Simulation summary

1. Sc4BiPSe2 (P2/m): r²SCAN minimum Sc–P interatomic distance 2.65 Å, minimum Sc–Se interatomic distance 2.71 Å, minimum Sc–Bi interatomic distance 2.87 Å